Calculated properties

When orthorhombic Ni4PdPt intermetallic (Amm2) is calculated with DFT (r2SCAN), the net magnetic moment is 4.00 μB/formula unit.